Simulation summary

## 3R-calcium digermanide
DFT (r2SCAN) results
ħω_p: 1.9 eV
root mean square electron velocity on the Fermi surface: 0.44 ×10⁶ m/s
logarithmic moment ω_ln of the Eliashberg function: 15 meV
coupling-weighted RMS phonon energy: 18 meV
λ⟨ω²⟩: 43 meV²
phonon energy at 50% of the integrated e-ph coupling strength λ: 14 meV

## gamma-Mg17Al12
DFT (r2SCAN) results
ħω_p: 4.6 eV
root mean square electron velocity on the Fermi surface: 0.70 ×10⁶ m/s
logarithmic moment ω_ln of the Eliashberg function: 21 meV
coupling-weighted RMS phonon energy: 25 meV
λ⟨ω²⟩: 190 meV²
phonon energy at 50% of the integrated e-ph coupling strength λ: 24 meV

## Bi3 Se4 (space group R-3m)
PBEsol with spin–orbit coupling results
ħω_p: 3.0 eV
root mean square electron velocity on the Fermi surface: 0.51 ×10⁶ m/s
total DOS at the Fermi level (both spins): 0.38 per eV per atom
Eliashberg coupling constant λ: 0.70
transport electron-phonon coupling constant: 0.71
energy below which phonons contribute 50% of the transport coupling constant λ_tr: 12 meV

## Al1 Hf1 Rh4 Zn2 (space group P4/mmm)
DFT (r2SCAN) results
ħω_p: 4.0 eV
root mean square electron velocity on the Fermi surface: 0.61 ×10⁶ m/s
total DOS at the Fermi level (both spins): 0.23 per eV per atom
Eliashberg coupling constant λ: 0.11
transport electron-phonon coupling constant: 0.12
energy below which phonons contribute 50% of the transport coupling constant λ_tr: 18 meV